Simulation summary

r2SCAN run on Ca2Pt4InSb3 (P-4m2) finished: wavelength of the reflectance dip = 450 nm, reflectance at the dip = 34 %
r²SCAN+rVV10 run on P-4m2 HgCdTe2(100) [zincblende (110)] on P-4m2 Ga2AsP(100) [zincblende (110)] finished: work of separation per unit area = 0.58 J m⁻², shortest interatomic distance across the interface = 2.48 Å, interfacial dipole = -0.05 eV
r²SCAN+rVV10 run on BiTeSe (C2/m, #12), at 300 K finished: lattice contribution to the thermal conductivity parallel to a = 1.1 W/m·K, b-direction phonon thermal conductivity kph = 2.4 W/m·K, c-axis lattice thermal conductivity = 1.2 W/m·K
r2SCAN run on Ag5Se (Cmmm, #65) finished: R at λ = 450 nm = 48 %, R at λ = 550 nm = 52 %, R at λ = 633 nm = 56 %, R at λ = 650 nm = 55 %
r2SCAN run on Sr4Pd5ZnP6 (Immm, #71) finished: worst-axis resistivity scaling figure of merit ρ0 × λ = 44.8 ×10⁻¹⁶ Ω m²
r2SCAN run on LaScNi4Ga2 (P-6m2) finished: main component Vzz of the EFG tensor at La = -15.3 ×10²¹ V/m², EFG asymmetry parameter η at the La site = 0.00, magnitude of e²qQ/h at the La site = 76.2 MHz, highest La NQR frequency = 16.3 MHz, main component Vzz of the EFG tensor at Sc = -2.04 ×10²¹ V/m², EFG asymmetry parameter η at the Sc site = 0.00
r2SCAN run on TiTa2Mo6 (P-31m, #162) finished: E_f = -0.1 eV per atom
PET-OMAD-S (machine-learned potential) run on Au5Pt (P4/mmm, #123) finished: frequency of the lowest Γ-point optical mode (negative values denote imaginary frequencies) = 36.35 cm⁻¹
r²SCAN+rVV10 run on cadmium polonide (CdPo) (F-43m, #216) finished: bulk modulus B = 37 GPa
r²SCAN+U run on BaSr2CrO5 (I4/mcm, #140) finished: hull distance = 0.0 meV per atom, calculated density = 5.30 g/cc
r²SCAN shifted to the HSE06 gap with spin–orbit coupling run on Li2Ba2BiP (P-6m2, #187) finished: theoretical absorption threshold measured from the band-gap energy = 0.43 eV, optical absorption edge at 10 μm⁻¹ (direct transitions only) = 1.76 eV, direct absorption coefficient at 589 nm = 19 per μm, ideal solar cell efficiency η (thickness L = 0.5 μm, direct absorption) = 16.3 %
HSE06 run on Mg2PbSnTe4 (P2/m, #10) finished: theoretical lowest direct bandgap = 0.284 eV
r2SCAN run on AlSnSbO6 (P-31c) finished: theoretical direct band gap with SOC = 2.54 eV
r2SCAN run on Na2BaSi2O6 (P2_1, #4) (remark: signs depend on the cell's orientation) finished: electrooptic constant r63 = 0.13 pm/V, electrooptic constant r41 = -0.03 pm/V
r2SCAN run on Sr2Ru2O7 (Fd-3m, #227) finished: bulk modulus B = 162 GPa
r2SCAN run on NaCaPt2Ge (Cc) finished: bulk modulus B = 76 GPa